Calculated properties

[r²SCAN] HfSc5As6 [No. 12]: nearest neighbours (Hf–As) = 2.71 Å, nearest neighbours (Sc–As) = 2.73 Å
[r²SCAN] GdIrGe [Pnma]: nearest neighbours (Ir–Ge) = 2.54 Å, nearest neighbours (Gd–Ge) = 3.01 Å
[r²SCAN] SrCaNF [R3m]: nearest neighbours (Ca–N) = 2.42 Å, nearest neighbours (Sr–N) = 2.54 Å, nearest neighbours (Ca–F) = 2.65 Å
[r²SCAN] AmCu3SrBaO6 [No. 99]: nearest neighbours (Cu–O) = 1.79 Å, nearest neighbours (Am–O) = 2.43 Å, nearest neighbours (Sr–O) = 2.75 Å, nearest neighbours (Ba–O) = 2.77 Å